Calculated properties

DFT (PBEsol) predicts that AuPd₃ (Cmmm) has a conventional cell volume (8 atoms) of 121.2 Å³. r2SCAN meta-GGA gives LaMg₄Ru (Pmma) a conventional cell volume (Z = 2) of 281.2 Å³. DFT (PBEsol) predicts that MgCdTe2 (Fdd2) has a conventional cell volume of 1081 Å³, a number of formula units Z of 8 and a volume per atom of 33.79 Å³. r2SCAN+SOC gives Hf2ZrAgN (P4/mmm) a conventional cell volume (Z = 1) of 86.48 Å³. AM05 gives LuPdGe (P6₃mc) a conventional cell volume (6 atoms) of 109.3 Å³. PET-OMat-S+D3(BJ) (machine-learned potential) gives BiSb₅Se₃Te₆ (Cm) a conventional cell volume (30 atoms) of 910.3 Å³. MACE-MPA-0 (machine-learned potential) predicts that CoNi₃Si₈ (P4/mmm) has a conventional cell volume (12 atoms) of 159.7 Å³. r2SCAN meta-GGA gives LBO (LiB3O5) (Pna21) a conventional cell volume (Z = 4) of 319.7 Å³. DFT-LDA predicts that TlInF₂ (Imma) has a conventional cell volume of 289.4 Å³ and a number of atoms in the cell of 16. r2SCAN meta-GGA gives Ti₂Cr₃Ge (P6₃/mmc) a conventional cell volume (12 atoms) of 166.8 Å³. DFT (PBE) predicts that NbGeSb (P4/nmm) has a conventional cell volume of 116.4 Å³ and a number of formula units Z of 2. r2SCAN meta-GGA gives MgPd8Ga2 (C2/m) a conventional cell volume of 328.0 Å³, a number of formula units Z of 2 and a volume per atom of 14.91 Å³.